Calculated properties

At the HSE06 level, In₃Al₃P₅Sb (space group P3m1) (remark: doubtful) shows a calculated direct band gap of 0.286 eV. According to SCAN, MgPb₃SnS₅(112̄0) (space group R3m) (4.0 Å thick) has a surface ionisation energy of 5.07 eV. According to r²SCAN, ordered HgS₀.₅Se₀.₅ (space group P6₃mc) has a lowest q = 0 optical phonon frequency ν_opt (minus sign if imaginary) of 17.03 cm^-1. According to HSE06, the (001) surface of Ba3Te4O11 (space group P-1) (ending in O (out of BaO3) over Te, BaO2 (out of BaO3) and O, from the bulk band edges) has a surface ionisation energy of 5.72 eV.